{"formula": "La2In3GaAl4", "sg": "Amm2", "xc": "r2SCAN meta-GGA", "cell volume V [Å³]": 467.0, "number of atoms in the cell": 20, "volume per atom [Å³]": 23.35}
{"formula": "chalcopyrite silver indium sulfide", "sg": "I-42d", "xc": "DFT (PBE)", "volume of the conventional unit cell [Å³]": 403.6, "number of atoms in the cell": 16, "volume per atom [Å³]": 25.23}